{"compound": "Ta₄NbC₅", "space_group": "I4/m", "method": "r²SCAN", "ΔH_f [eV per atom]": -0.68}